* tetragonal antimony (Sb) (space group I4₁/amd, no. 141), 121Sb Mössbauer effect: r²SCAN+rVV10 isomer shift against InSb (Sb) -3.48 mm/s, quadrupole coupling (Sb) -0.53 mm/s, field gradient Vzz (Sb) 1.21 ×10²¹ V/m², field gradient's asymmetry (Sb) 0.00
* orthorhombic Mn₂(HPO₃)F₂ (space group Pnma, no. 62): r²SCAN+U mean Bader charge (Mn) 1.63 e, mean Bader charge (H) -0.57 e, mean Bader charge (P) 3.66 e, mean Bader charge (O) -1.56 e, mean Bader charge (F) -0.84 e
* monoclinic HfZr₂TaN₄ (space group P2/m, no. 10): r²SCAN (remark: metallic, and in good metals electrons carry most of the heat) bulk over shear modulus 1.80, longitudinal sound speed 6.82 km/s, transverse sound speed 3.86 km/s, mean sound speed 4.29 km/s, Debye temperature 565 K, minimum lattice thermal conductivity 1.6 W/(m K)
* V4Ni2N (space group Fd-3m): r²SCAN largest atomic moment 0.61 μB, magnetisation 0.00 T, size of the spin polarisation at Fermi level 0.00 %, lead of parallel spins over the best other order -9 meV per magnetic atom
* cinnabar-type mercuric selenide: DD-r²SCANH with spin-orbit coupling excess of the least direct gap over the band gap by DD-r2SCANH 0.00 eV
* CaIn2O4 (space group Fd-3m), (100) surface, ending in half a plane of Ca over 2 O, from the bulk band edges: HSE surface ionization energy 6.51 eV
* Nb3AlC (space group Cmcm): r²SCAN surface energy of the lowest termination of the easiest face at the C-rich limit 2.27 J/m², work function of the lowest termination of the easiest face at the C-rich limit 4.41 eV
* leiteite (zinc metaarsenite): r²SCAN + spin-orbit coupling valence spin splitting 0.00 meV, valence spin splitting coefficient α 0.00 eV Å, conduction spin splitting 0.00 meV, conduction spin splitting coefficient α 0.00 eV Å